Simulation summary

formula, space group, method, estimated depth of Ce³⁺'s 5d level below the conduction band [eV]
CaLuYO4, Pnma, "r2SCAN+U, at the ground state's structure", 0.49